DFT results

Calculations on W5Nb3 in P-4m2 with WC yield a cell volume (8 atoms) of 134.1 Å³.

With r2SCAN meta-GGA, we obtain for SrNi2Ga2 in Fddd a cell volume of 746.0 Å³, a number of atoms in the cell of 40 and a volume per atom of 18.65 Å³.

Calculations on NbScO4 in C2/c, #15 with MACE-MPA-0 (machine-learned potential) yield a cell volume of 275.1 Å³ and a number of formula units Z of 4.

Calculations on Zn3Eu2Sr2Si5 in P-6m2, #187 with PBE+U yield a cell volume of 283.4 Å³ and a number of formula units Z of 1.

With r²SCAN+rVV10, we obtain for CrCuPbS3 in Cmcm, #63 a cell volume (Z = 4) of 439.2 Å³.

With r2SCAN meta-GGA, we obtain for Al2ZnIrRh2 in P-3m1, #164 a cell volume (Z = 1) of 79.62 Å³ and a volume per atom of 13.27 Å³.

Calculations on Zn2BeMgS4 in I-42m, #121 with HSE06 hybrid DFT yield a cell volume (Z = 2) of 303.2 Å³ and a volume per atom of 18.95 Å³.

Calculations on GeSi2N4 in Pm, #6 with PET-MAD-S 1.6 (machine-learned potential) yield a cell volume of 154.2 Å³ and a number of formula units Z of 2.

Calculations on Bi2Pd9Ca in P4/mmm, #123 with r2SCAN meta-GGA yield a cell volume of 205.8 Å³ and a number of atoms in the cell of 12.

With EAM (force field), we obtain for ZrNiAgAl in P-3m1 a cell volume (8 atoms) of 140.9 Å³.

With LAK, we obtain for Al5InAs3Sb3 in P3m1, #156 a cell volume of 337.9 Å³ and a number of atoms in the cell of 12.

Calculations on Zn2Co3Mg in C2/m, #12 with r2SCAN meta-GGA yield a cell volume (Z = 12) of 964.1 Å³ and a volume per atom of 13.39 Å³.

With r²SCAN+rVV10, we obtain for LaNb3O9 in C2/m a cell volume of 730.6 Å³ and a number of atoms in the cell of 52.

Calculations on HfEuP2 in R-3m, #166 with r2SCAN meta-GGA yield a cell volume (hexagonal axes, Z = 3) of 256.2 Å³.

Calculations on Mo3NbS2Se6 in P3m1, #156 with r²SCAN+D3(BJ) yield a cell volume of 241.8 Å³ and a number of formula units Z of 1.

Calculations on Cu3AsCl3 in Pm, #6 with PET-OMAD-S (machine-learned potential) yield a cell volume of 144.7 Å³, a number of atoms in the cell of 7 and a volume per atom of 20.67 Å³.